r²SCAN+rVV10 and r²SCAN predicts that Al2K3As3 (space group P2_1/m, monoclinic) has a wavenumber of the most intense infrared band of 301 1/cm, an infrared intensity I_IR of the strongest IR-active phonon of 546 km/mol, an infrared intensity sum of 1886 km/mol and a highest infrared-active longitudinal optical mode frequency of 409 1/cm.

r²SCAN+rVV10 predicts that Hg2SeS (space group P3_121, trigonal) has a ρ of 8.51 g/cm3, an energy relative to competing phases of 5 meV atom⁻¹ and a cohesive energy E_c of 2.06 eV atom⁻¹.